Calculated properties

Crystal  Symmetry  Functional  Remark  Result
Zr2Fe2In  P4/mbm  TM  another spin order may be lower  total magnetic moment 2.89 μB/formula unit
Li4MnO4  Cmcm, #63  DFT (r2SCAN)  another spin order may be lower  total magnetization 3.00 μB per formula unit
Ba2CuTeO6  C2/m, #12  r2SCAN+rVV10  -  net magnetisation per formula unit 0.00 μ_B
CsBrClF  Cm, #8  DFT (r2SCAN)  -  total magnetic moment 0.00 μB/formula unit